DFT results

At the r2SCAN level, CsNp$_{2}$F$_{8}$ (space group No. 12) shows a magnitude of the Np spin magnetic moment with spin-orbit coupling of 2.94 μ_B and a net μ$_{spin}$ (SOC) of 6.74 μB per formula unit. At the r2SCAN level, AgAu$_{2}$F$_{8}$ (space group No. 5) shows a magnitude of the Ag spin magnetic moment with spin-orbit coupling of 0.47 μ_B and a net μ$_{spin}$ (SOC) of 0.93 μB per formula unit. According to r2SCAN, Am$_{3}$O$_{4}$Br (space group No. 63) has a magnitude of the Am spin magnetic moment with spin-orbit coupling of 5.14 μ_B and a net μ$_{spin}$ (SOC) of 17.54 μB per formula unit. According to r2SCAN, HfTiZn$_{17}$ (space group No. 160) has a magnitude of the Ti spin magnetic moment with spin-orbit coupling of 1.04 μ_B. At the r2SCAN level, MgTi$_{2}$NiPt$_{2}$Zn$_{2}$ (space group No. 115) shows a magnitude of the Ni spin magnetic moment with spin-orbit coupling of 0.71 μ_B. At the r2SCAN level, Mn$_{2}$Pd$_{5}$Pt$_{2}$ (space group No. 2) shows a magnitude of the Mn spin magnetic moment with spin-orbit coupling of 4.07 μ_B. At the r2SCAN level, Ta5VMo4 (space group P4/mmm) shows a magnitude of the V spin magnetic moment with spin-orbit coupling of 1.52 μ_B. According to r2SCAN, Ag$_{2}$AuV$_{3}$S$_{6}$ (space group No. 189) has a magnitude of the V spin magnetic moment with spin-orbit coupling of 0.75 μ_B.